In₅Sn (Cmmm) was studied in PBEsol, where its lowest Γ-point phonon frequency excluding acoustic modes (imaginary reported as negative) equals 30.59 cm^-1.

Sr₆CaSn(BO₃)₆ (R3̄) (calculated at 300 K) was studied in r²SCAN, where its wavenumber below which vibrational modes carry 50% of the heat current equals 50 cm^-1 and its wavenumber below which vibrational modes carry 90% of the heat current equals 167 cm^-1.

Within r²SCAN, TiNb₂Pt (Ama2) is found to have a DOS at the Fermi level of 0.59 per eV per atom.

Electrons in GaAlP2 (I-42d) was studied in r2SCAN + SOC, where its absolute Seebeck coefficient S(T = 900 K) at doping level N = 1e+18 cm⁻³ equals -651 μV/K, its absolute Seebeck coefficient S(T = 900 K) at doping level N = 1e+19 cm⁻³ equals -453 μV/K, its absolute Seebeck coefficient S(T = 900 K) at doping level N = 1e+20 cm⁻³ equals -261 μV/K and its absolute Seebeck coefficient S(T = 900 K) at doping level N = 1e+21 cm⁻³ equals -110 μV/K.

Within HSE06+D3, CH₃GeNO (Pnma) (at 2 GPa) is found to have a longest Ge–X distance (X = first-shell neighbor) of 1.514 Å and a relative change in volume ΔV/V_0 of -14.89 %.

Within r²SCAN, La₄Au₂O₉ (Pbcn) is found to have a theoretical E_g of 2.43 eV.

Within HSE12s+SOC, the (110) surface of Pt3CuAl2 (P4/mmm) (4.0 Å film) (remark: doubtful) is found to have a DOS within ~0.2 eV of E_F of 0.285 states/eV per atom.

Within r2SCAN+rVV10, Ca₂CuSb₂ (Cmc2₁) is found to have a free-carrier plasma energy without interband screening of 2.54 eV, a smallest principal value of unscreened ħω_p of 1.93 eV, a lowest plasmon energy of 1.32 eV, a width of the transparency window above the plasmon of 0.00 eV, an α_s (opaque sample) of 64 % and a light transmittance τ_v of a 10 nm layer of 60 %.

Within r²SCAN, ZnGeO₃ (Amm2) (remark: signs depend on the cell's orientation) is found to have a piezoelectric charge coefficient d15 of -3.5 pC/N, a piezoelectric charge coefficient d24 of 3.9 pC/N, a piezoelectric charge coefficient d31 of -0.4 pC/N, a piezoelectric charge coefficient d32 of 0.8 pC/N and a piezoelectric charge coefficient d33 of 3.0 pC/N.

Within r²SCAN, Li₂PuSbS₄ (P2/m) is found to have a Pu-projected spin moment magnitude from a calculation with spin-orbit coupling of 4.52 Bohr magnetons.

A sheet of CuI (P-3m1) (1 layer) was studied in HSE06+D3, where its cleavage energy equals 0.19 J/m^2.

Ti₅Ge₃ (P6₃/mcm) was studied in r2SCAN-L, where its net spin moment equals 0.00 μB per atom.

Within PBEsol, Ho₂CN₂O₂ (P3̄m1) (at 5 GPa) is found to have a theoretical E_g of 0.43 eV.

Within r2SCAN+rVV10, FrKPo₄ (P4/mmm) is found to have an EFG V_zz (Fr) of -24.8 ×10²¹ V/m², a Fr-site field-gradient asymmetry parameter of 0.00, an EFG V_zz (K) of -1.12 ×10²¹ V/m², a K-site field-gradient asymmetry parameter of 0.00, a K quadrupolar coupling constant C_Q (absolute value) of 1.63 MHz and a K NQR frequency ν_NQR (highest line) of 0.816 MHz.

Within r2SCAN + SOC, Ti₂MnGe₂ (P4/mbm) is found to have an anisotropy constant K of 0.27 MJ/m³, a MAE of 0.13 meV per magnetic atom, a μ₀H_K of 2.1 T, a κ (magnetic hardness) of 1.80, a theoretical maximum energy product of 21 kJ/m³ and a spin magnetization of 0.32 T.

Zn₃HgSe₄ (Amm2) was studied in PBEsol, where its enthalpy of formation equals -0.49 eV atom⁻¹.

In3Sb2Te (P63/mmc) was studied in r²SCAN, where its volume per atom equals 28.9 Å³ per atom.

AlGeO3 (P-31m) was studied in r²SCAN, where its CBM effective mass equals 0.43 m₀.

Within r²SCAN, Y₆RhO₁₂ (R3̄) is found to have a 4d orbital population per Y atom (occupied states) of 1.2, a band center ε_4d − E_VBM of occupied Y states of -2.16 eV, a 4d orbital population per Rh atom (occupied states) of 6.4, a band center ε_4d − E_VBM of occupied Rh states of -4.61 eV, a 2p orbital population per O atom (occupied states) of 4.9 and a band center ε_2p − E_VBM of occupied O states of -1.69 eV.

The (210) face of perovskite CsCdF₃ (terminated by a half layer of CsF, with CdF₂ beneath, from the bulk band edges) was studied in r²SCAN, where its surface ionization potential (IP) equals 6.56 eV.

Y₈Ge₃Te₄Se (R3̄m) was studied in r2SCAN+rVV10, where its stiffness coefficient c11 equals 128 GPa, its stiffness coefficient c12 equals 33.8 GPa, its stiffness coefficient c13 equals 46.6 GPa, its stiffness coefficient c33 equals 113 GPa, its stiffness coefficient c44 equals 57.8 GPa and its stiffness coefficient c14 equals -18.7 GPa.

The Mössbauer hyperfine parameters of 119Sn in RhPdSn₄ (P4/mmm) was studied in r²SCAN, where its δ(Sn) relative to CaSnO₃ or SnO₂ equals 1.97 mm/s, its Mössbauer quadrupole splitting of tin equals 0.48 mm/s, its EFG V_zz (Sn) equals -5.10 ×10²¹ V/m² and its Sn-site field-gradient asymmetry parameter equals 0.95.

Within r2SCAN+rVV10 with HSE06 band edges, sulfur on the mercury site (S_Hg) in HgCdS₂ (Pna2₁) is found to have a transition level ε(+1/+2) measured from the VBM of 0.29 eV, a transition level ε(+1/+2) measured down from the CBM of 1.03 eV, a transition level ε(0/+1) measured from the VBM of 0.56 eV, a transition level ε(0/+1) measured down from the CBM of 0.76 eV, a transition level ε(-2/0) measured from the VBM of 1.30 eV and a transition level ε(-2/0) measured down from the CBM of 0.02 eV.

PbMg₂SeTe₂ (Cm) (in the PbCd₂SeTe₂ lattice) was studied in r2SCANh, where its theoretical E_g equals 2.26 eV.